First-principles data

hybrid DFT (HSE06) run on amorphous Al55Si45 oxynitride with 36% N (remark: a learned potential made the glass) finished: theoretical electronic gap counting tail states = 4.241 eV
r2SCAN+U run on monoclinic Mn2Ti3SnO12 (C2/m) finished: atomic volume = 10.7 Å³/atom
DFT (r2SCAN) run on Mo2Mn21C6 (Fm-3m) finished: number of electrons in occupied 4d states per Mo atom = 5.4, barycentre of the filled part of the Mo 4d band referenced to the Fermi energy = -2.76 eV, number of electrons in occupied 3d states per Mn atom = 5.7, barycentre of the filled part of the Mn 3d band referenced to the Fermi energy = -2.70 eV, number of electrons in occupied 2p states per C atom = 3.5, barycentre of the filled part of the C 2p band referenced to the Fermi energy = -5.28 eV
DFT (r2SCAN) run on La2Pd2O7 (Fd-3m) finished: density = 6.90 g/cm³, energy above the lowest-energy combination of other phases = -36 meV/atom, cohesive energy per atom = 5.28 eV atom⁻¹
MACE-MPA-0+D3(BJ) (machine-learned potential) run on hexagonal CsZnP (P-6m2) finished: lowest ω_opt(Γ) (< 0 if imaginary) = 69.40 cm^-1
an optimally tuned hybrid (PBE-based, with a spin-orbit correction) run on tetragonal Mg2AuInTe4 (I-42m) finished: offset of the lowest direct gap above the band gap, calculated with the optimally tuned hybrid = 0.00 eV
r2SCAN + SOC run on triclinic Re4O9Cl8 (P-1) finished: spin splitting of the valence band = 0.00 meV, valence-band spin-splitting strength α_v = 0.00 eV Å, conduction band spin-splitting energy = 0.00 meV, spin-splitting strength α in the conduction band = 0.00 eV Å
r2SCAN+rVV10 run on monoclinic NaGeVSe3 (P2_1/m) finished: atomic volume = 22.8 Å³/atom
PBEsol+SOC run on LaNiO4 (P-1), +1% uniaxial strain along [001] finished: theoretical energy band gap = 0.00 eV
DFT (PBEsol) run on rhombohedral Cd5SSe3Te (R3m), ε_[11-20] = -2.4%, uniaxial finished: strain energy = 2.192 meV/atom, uniaxial stress (+ tensile, − compressive) = -1.040 GPa
hybrid DFT (HSE06) run on rhombohedral Cs2TlGa3F12 (R-3m) finished: theoretical minimum vertical gap between the valence and conduction bands = 6.24 eV, theoretical E_g^SOC = 6.04 eV, theoretical lowest direct bandgap including spin-orbit interaction = 6.13 eV
TM run on SiSn (P-6m2), -1% biaxial strain in the (0001) plane finished: theoretical E_g^dir = 0.402 eV